We ran r2SCAN+rVV10 on 6R-tantalum(IV) sulfide (R3m, No. 160) and found that its percentage change in lattice constant a for a volume change of 1% is 0.12 and its linear strain along c (%) per 1% increase in volume is 0.76.

When La4PdPt3Si4 (C2, No. 5) is calculated with MACE-MPA-0 (machine-learned potential), the formation enthalpy is -1.10 eV/atom.